Computed values

formula  symmetry  case  theory  remark  result  experiment
YS2  C2/m  -  HSE06  -  electronic permittivity 5.84; refractive index 2.42; birefringence 0.340; reflectance below the gap 0.172; electronic polarisability 10.2 Å³ per formula unit  -
Ti4PaLi3O12  Im-3  -  r²SCAN  -  energy above hull 67 meV/atom; cohesive energy 6.35 eV/atom; density 5.20 g/cm³; formation energy with spin-orbit coupling -3.154 eV/atom  -
marcasite FeTe2  Pnnm  -  r2SCAN+D3  -  calculated band gap 0.42 eV  band gap 0.92 eV (marcasite, polycrystal, thermal gap, from data above 600 K)
NbCa3O4  P2/c  with the lattice vectors of Ca3VO4  TM  doubtful: a missing or small moment may come from starting with too little spin, or none  calculated band gap 0.00 eV  -
Ga5C3N  P63mc  -  WC  doubtful: it includes the strain energy of another functional's geometry  formation energy 0.30 eV per atom  -
melt-quenched amorphous HfAlOx (Hf:Al = 76:24)  -  -  r2SCAN+rVV10  a learned potential made the glass  density 8.27 g/cm³  -
rhombohedral BiAlO3 (11-20) on top of hexagonal MoS2 (0001)  -  -  r2SCAN+rVV10  -  work of separation 0.33 J/m²; shortest distance across 2.82 Å  -
ordered Cs0.5Na0.5I  P4/nmm  -  HSE06  -  lowest optical phonon at the zone centre (negative if imaginary) 13.10 cm⁻¹  -
InMnPt2  I4/mmm  -  r²SCAN  -  states at the Fermi level 0.30 per eV per atom  -
ZrHf2S4Se2  C2  2D slab, 2 layers thick  r2SCAN+D3(BJ)  -  surface ionization energy 6.40 eV  -
Sc4GeS3 (010) surface  Cmmm  -  r²SCAN  -  surface energy 0.72 J/m²  -
Mn4LaSe8  R-3m  -  r2SCAN+rVV10  -  calculated band gap 0.00 eV  -